Compound	Space group	Theory	Formation energy relative to the convex hull [meV/atom]	Atomisation energy per atom [eV atom⁻¹]	D(E$_{F}$) [per eV per atom]	Band-structure Sommerfeld coefficient γ$_{band}$ [mJ/(mol K²)]	Theoretical density [g/cm^3]
SrCo$_{2}$P$_{2}$N	I4/mmm	r2SCAN meta-GGA	39	4.63	0.33	4.68	5.83